{"compound": "LaTiNbGe2", "space_group": "I-4m2", "method": "r²SCAN", "states at the Fermi level per eV per atom of its element (La 5d)": 0.36, "states at the Fermi level per eV per atom of its element (La 4f)": 0.060, "states at the Fermi level per eV per atom of its element (Ti 3d)": 0.95, "states at the Fermi level per eV per atom of its element (Nb 4d)": 1.10, "states at the Fermi level per eV per atom of its element (Ge 4s)": 0.009, "states at the Fermi level per eV per atom of its element (Ge 4p)": 0.12}
{"compound": "trigonal Rb2Ga2Sb2O7", "space_group": "P-3m1", "method": "r²SCAN", "elastic constant (C11) [GPa]": 131, "elastic constant (C12) [GPa]": 55.9, "elastic constant (C13) [GPa]": 17.9, "elastic constant (C33) [GPa]": 51.0, "elastic constant (C44) [GPa]": 10.0, "elastic constant (C14) [GPa]": -0.4}
{"compound": "hexagonal InGaO3(10-12) grown on orthorhombic Ag3PS4(100), coincidence cell 2", "method": "r2SCAN+rVV10", "work of separation [J/m²]": 0.455, "shortest distance across [Å]": 1.64, "interface dipole [eV]": 0.750}
{"compound": "orthorhombic MoRuSi", "space_group": "Pnma", "method": "r²SCAN", "elastic constant (C11) [GPa]": 356, "elastic constant (C12) [GPa]": 261, "elastic constant (C13) [GPa]": 156, "elastic constant (C22) [GPa]": 303, "elastic constant (C23) [GPa]": 230, "elastic constant (C33) [GPa]": 461}
{"compound": "NbVPt2", "space_group": "P4/mmm", "method": "r²SCAN", "field gradient's asymmetry (Nb)": 0.00, "field gradient Vzz (V) [×10²¹ V/m²]": 3.20, "field gradient's asymmetry (V)": 0.00}
{"compound": "amorphous Al50Ca50 oxide", "method": "r2SCAN with HSE06's shift", "remark": "a learned potential made the glass", "calculated Tauc gap [eV]": 5.294, "refractive index at 633 nm": 1.719}
{"compound": "hexagonal HgScAu2Si2", "space_group": "P-6m2", "method": "M06-SX", "calculated band gap [eV]": 0.00}
{"compound": "GaAl3As3P", "space_group": "R3m", "method": "PET-OMAD-S (machine-learned potential)", "volume [Å³ per atom]": 22.2}
{"compound": "monoclinic KLi3Np2S6", "space_group": "C2/m", "method": "HSE06", "calculated band gap [eV]": 2.10}
{"compound": "tetragonal HoB4", "space_group": "P4/mbm", "method": "r2SCAN+SOC", "remark": "The undoped crystal's own electrons and holes change the coefficient by 10 μV/K or more up to 10²¹ per cm³ at 300 K, up to 10²¹ at 600 K and up to 10²¹ at 900 K, and the second set's often at heavier doping and lower temperature too. Those values hang on the overlap, and on giving electrons and holes the same relaxation time. r2SCAN can close a real gap", "undoped Seebeck coefficient (a, 300 K) [μV/K]": -3, "undoped Seebeck coefficient (a, 600 K) [μV/K]": -8, "undoped Seebeck coefficient (a, 900 K) [μV/K]": -13, "undoped Seebeck coefficient (c, 300 K) [μV/K]": 7, "undoped Seebeck coefficient (c, 600 K) [μV/K]": 11, "undoped Seebeck coefficient (c, 900 K) [μV/K]": 14}
{"compound": "norsethite BaMg(CO3)2", "space_group": "R-3c", "system": "Tb_{Ba}", "method": "r2SCAN with HSE06 band edges", "remark": "further charges may be stable", "unpaired electrons outside 4f shells (charge +1)": 0.00, "unpaired electrons outside 4f shells (charge -1)": 0.00, "unpaired electrons outside 4f shells (charge -2)": 1, "unpaired electrons outside 4f shells (charge -3)": 0.00}
{"compound": "rhombohedral TaS2", "space_group": "R-3m", "method": "r2SCAN+rVV10", "exfoliation energy [meV/Å²]": 22.2, "exfoliation energy [meV/atom]": 73, "exfoliation energy from a better stacking [meV/Å²]": 23.0, "layer states at Fermi level [per eV per atom]": 0.48, "layer work function [eV]": 5.16}